Calculated properties

[optB86b-vdW] Sc2TiPd3 (No. 10): average DOS within approximately ±0.4 eV of the Fermi level = 0.985 states/eV per atom
[r²SCAN+rVV10+SOC] ZrC12 (Fm-3m), on the lattice of ZrB12: average DOS within approximately ±0.4 eV of the Fermi level = 0.478 states/eV per atom
[OFR2] Ba2MgCdGa6 (No. 21): average DOS within approximately ±0.4 eV of the Fermi level = 0.336 states/eV per atom
[GGA-PBEsol] CoMn (P4/mmm): average DOS within approximately ±0.4 eV of the Fermi level = 1.257 states/eV per atom, Voigt–Reuss–Hill shear modulus = 172.7 GPa, Young's modulus E in the Hill approximation = 420.8 GPa, largest on-site spin moment = 1.485 Bohr magnetons, ν (Hill average) = 0.218, speed of sound (longitudinal, polycrystalline) = 7.205 km s⁻¹